DFT results

* Pb2NiPdO6 (R3): r²SCAN+U conduction-band effective mass 2.40 m_0
* YNiAl (P-62m): r2SCAN unscreened Drude plasma energy 4.04 eV, minimum principal-axis bare plasma energy ħω_p,min 3.32 eV, energy of the lowest plasmon mode 14.83 eV, solar-weighted absorptance of an optically thick sample 41 %, light transmittance τv of a 10 nm layer 22 %, hyperbolic spectral bandwidth Δ(ħω) 0.00 eV
* Bi2ZnB2O7 (Pba2): PBE εs 22.4 [experiment: static permittivity = 18.3 (orthorhombic, single crystal, 298 K, component eps33, constant stress)]
* Rb3As2Cl9 (P63/mmc), S_Cl: the study of a defect (r²SCAN, against HSE06's band edges) energy of formation of the defect with the Fermi energy at the gap centre, in the growth limit that favours it 0.39 eV
* RuRh3 (P4/mmm): r2SCAN nearest-neighbour Ru–Rh distance 2.66 Å, nearest-neighbour Rh–Rh distance 2.68 Å
* zinc-blende CoN, 6 GPa: AM05 density of states N(E) averaged over approximately EF ± 0.2 eV 0.687 states/eV per atom, mean Fermi velocity ⟨vF⟩ 5.164 10⁵ m/s
* film of Cu3Al (001) on LiB3O5 (210): r²SCAN+rVV10 minimum interfacial distance 1.83 Å, interface dipole Δ 0.88 eV
* NaVO2 (C2/m): r²SCAN+U net spin moment 0.00 μ_B/atom
* Cs3Sn2Br4Cl3 (Immm): r²SCAN+rVV10 Vzz(Sn) 1.75 ×10²¹ V/m², EFG asymmetry parameter η at the Sn site 0.75
* film of RuSi (100) on CaSO4 (010): r²SCAN+rVV10 work of separation per unit area 0.46 J m⁻², minimum interfacial distance 2.26 Å, interface dipole Δ 0.72 eV
* NaCaMnCl5 (C2/c): r²SCAN+U+rVV10 energy above the hull (EAH) 73 meV/atom, D_calc 2.26 g/cm3
* IrNi3Ge2 (Pmc21), Vac_Ge⁰ (next to 4 Ir and 5 Ni), supercell size: 24 atoms: HSE06 density of states N(E) averaged over approximately EF ± 0.4 eV 0.399 states/eV per atom
* YAuOSe (Cmme): PBEsol calculated lowest direct band-gap energy E_dir 0.461 eV
* AgAu7Zn2 (I4/mmm): r2SCAN N(EF) with SOC 0.26 per eV per atom
* HfWN2 (P-6), (10-10) in-plane biaxial strain of -0.8%: sX-LDA calculated electronic band gap 0.00 eV
* CuAu2ZnAl (P21/m): r2SCAN interband contribution to ε2 at 0.5 eV 76, interband contribution to ε2 at 0.75 eV 57, interband contribution to ε2 at 1 eV 50, interband contribution to ε2 at 1.25 eV 37, interband contribution to ε2 at 1.5 eV 28, interband contribution to ε2 at 2 eV 19